Computed values

crystal & space group & theory & result \\
\hline
ScNbS4 & C2/m & r2SCAN+rVV10 & elastic stiffness C44 49.5 GPa; elastic stiffness C55 31.9 GPa; elastic stiffness C66 19.7 GPa; elastic stiffness C15 -8.7 GPa; elastic stiffness C25 -5.6 GPa; elastic stiffness C35 -33.6 GPa \\
YbCu$_4$Cd & No. 216 & r2SCAN & partial DOS of Yb 5d states at E$_F$ per eV and Yb atom 1.03; partial DOS of Yb 4f states at E$_F$ per eV and Yb atom 1.28; partial DOS of Cu 3d states at E$_F$ per eV and Cu atom 0.17; partial DOS of Cd 4d states at E$_F$ per eV and Cd atom 0.006 \\